First-principles data

1. Pd5Te (C2/m), start: r²SCAN: G0W0@r²SCAN G0W0 electron lifetime at 2 eV 7.7 fs, G0W0 electron inelastic mean free path at 2 eV 5.4 nm, inelastic lifetime τ of 2 eV holes in the G0W0 approximation 2.4 fs, hot-hole inelastic mean free path λ$_{h}$ at 2 eV from one-shot GW 0.4 nm, G0W0 electron inelastic mean free path at 5 eV 1.5 nm